BaAg2Ga (R-3m, no. 166)
functional: r²SCAN
reflectance at 450 nm: 37 %
reflectance at 550 nm: 64 %
reflectance at 633 nm: 65 %
reflectance at 650 nm: 65 %

KGaGeAs2 (R3m, no. 160)
functional: r2SCAN+rVV10
volume per atom: 25 Å^3/atom

PdPt2Ag4 (R-3m, no. 166)
functional: r²SCAN
volume per atom: 17 Å^3/atom

CaMg5Sn6, (010) surface slab, about 14 Å thick ({110} on the underlying tetragonal axes), with Li for the outermost Mg
functional: HSE03
remark: doubtful
WF: 3.7 eV

Pd3Ge2 (P-3m1, no. 164)
functional: PET-MAD-S 1.6 (machine-learned potential)
volume per atom: 17 Å^3/atom

C6H15Cl3N3P3 (P-1, no. 2)
functional: r2SCAN+rVV10
average Bader volume per C atom: 9.0 Å^3
average Bader volume per H atom: 6.9 Å^3
average Bader volume per P atom: 14.4 Å^3
average Bader volume per N atom: 13.1 Å^3
average Bader volume per Cl atom: 30.5 Å^3

orthorhombic MoO3 (100) on a cubic ScPtSb (110) substrate
functional: r2SCAN+rVV10 with HSE06 band edges
Ev(film) - Ev(substrate): -3.10 eV
Ec(film) - Ec(substrate): -0.67 eV

CaAg6Sn2 (P4/mmm, no. 123)
functional: r²SCAN
partial DOS of Ca 3d states at EF per eV and Ca atom: 0.26
partial DOS of Ag 4d states at EF per eV and Ag atom: 0.042
partial DOS of Sn 5s states at EF per eV and Sn atom: 0.069
partial DOS of Sn 5p states at EF per eV and Sn atom: 0.39

KPm2AgS4 (Cmcm, no. 63)
functional: HSE
remark: 4f levels left out
calculated Eg (direct): 2.23 eV

MgZr2O5 (Cmcm, no. 63), at 600 K
functional: r²SCAN
lattice thermal conductivity κL: 4.6 W/(m K)
κ_lat without phonon-isotope scattering: 4.6 W/(m K)
phonon thermal conductivity for a grain size of 100 nm: 3.2 W/(m K)
lattice contribution to the thermal diffusivity: 1.6 mm²/s
isochoric heat capacity per unit volume: 2.84 MJ/(m³ K)
anharmonic phonon line width in % of frequency (heat-capacity-weighted average): 6.1

BaIrAl2 (R-3m)
functional: r²SCAN
average Bader volume per Ba atom: 30.4 Å^3
average Bader volume per Ir atom: 44.6 Å^3
average Bader volume per Al atom: 11.5 Å^3

Sc7Sn (Fm-3m, no. 225)
functional: r²SCAN
remark: With all its spins parallel, the crystal lies 3.4 meV per spin above this order in r2SCAN, which is far less than in the model. So its spins don't follow the model, and none of these values can be relied on
critical temperature for antiferromagnetic order: 225 K
magnetic transition temperature from mean-field theory (MFT): 295 K
Weiss temperature: 49 K
magnon bandwidth: 172 meV
maximum magnon propagation speed: 30 km s⁻¹